Calculated properties

K2CoV2O7 (space group P-421m) | r²SCAN+U shifted to the HSE06 gap | direct-transition absorption onset at α = 1 × 10⁴ cm⁻¹ 3.66 eV | computed offset of the absorption onset above the band gap 0.04 eV | direct-transition absorption onset at α = 10 × 10⁴ cm⁻¹ 3.67 eV | direct absorption coefficient at 589 nm 0.00 per μm | ideal solar cell efficiency for a 0.5 μm thick absorber with direct absorption only 0.7 %
RuPt$_{3}$ (space group Pm$\bar{3}$m) | BEEF-vdW | density of states within about 0.2 eV of the Fermi energy 1.644 states/eV per atom | mean magnitude of the group velocity on the Fermi surface 3.127 10⁵ m/s
Sr$_{2}$ScAlO$_{5}$ (space group Ima2) | r²SCAN | NLO coefficient d$_{powder}$ 0.39 pm/V | maximum SHG coefficient d for parallel pump and harmonic polarizations 0.60 pm/V | Miller's ratio 0.025 pm/V
Th(SO$_{4}$)(OH)$_{2}$ (space group Pnma) | r²SCAN | rigidity modulus 27.9 GPa | Young's modulus E 71.2 GPa | Poisson's ratio ν 0.28 | density 4.75 g/cm3 | bulk modulus (K) 49.3 GPa | universal anisotropy index A^U 0.72
NiRh2 (space group P4/nmm) | r²SCAN | atomic volume 12.8 Å³/atom
film of F$\bar{4}$3m BeSe (110) on Ama2 Sr$_{2}$SnS$_{4}$ (100) | r²SCAN+rVV10 with HSE06 band edges | valence-band offset (BeSe minus Sr$_{2}$SnS$_{4}$) 0.79 eV | conduction-band offset (BeSe minus Sr$_{2}$SnS$_{4}$) 0.54 eV
CeCr$_{2}$Si$_{2}$C (space group P4/mmm) | r²SCAN | electronic DOS at the Fermi energy 0.75 per eV per atom
Cs2RbBi (space group P63/mmc) | r²SCAN+rVV10 | energy above the convex hull 15 meV per atom | cohesive energy (E$_{coh}$) 1.75 eV atom⁻¹ | density 4.31 g/cm3 | formation energy with SOC -0.515 eV atom⁻¹